Calculated properties

- Ac4BCl5 (Immm): HSE06 calculated band gap with spin-orbit coupling 0.00 eV